When hexagonal Ru₅B₇ (P6̄m2) is calculated with r²SCAN, the room-temperature resistivity is 6.0 μΩ·cm.